Cu₂Gd (Imma, no. 74), (001) biaxial strain, ε = +1.5%; HSE06; DOS within ~0.2 eV of EF 0.535 states/eV per atom; DOS spin polarization near EF 8.28 %; largest single-site spin moment (m_max) 7.188 μB
Pd₃Sb (Pmmn, no. 59); r2SCAN; palladium 4d density of states at the Fermi energy per eV per palladium atom 0.39; antimony 5s density of states at the Fermi energy per eV per antimony atom 0.13; antimony 5p density of states at the Fermi energy per eV per antimony atom 0.51
Na2LiBiBr6 (R3); r2SCAN+rVV10; electron mass m* in the basal (ab) plane 0.87 m0; c-axis electron effective mass 7.8 m0
Ag₂BaGeSe₄ (I222, no. 23), positive charge carriers (holes); r2SCAN+SOC (remark: The undoped crystal's own electrons and holes change the coefficient by 10 μV/K or more up to 10¹⁸ per cm³ at 600 K and up to 10¹⁹ at 900 K, and the second set's often at heavier doping and lower temperature too. Those values hang on the gap, and on giving electrons and holes the same relaxation time. r2SCAN usually makes a gap too narrow. HSE06 gives these bands a gap of 0.93 eV); thermopower S with 1e+18 carriers/cm³ at 300 K 372 μV/K; thermopower S with 1e+19 carriers/cm³ at 300 K 185 μV/K; thermopower S with 1e+20 carriers/cm³ at 300 K 56 μV/K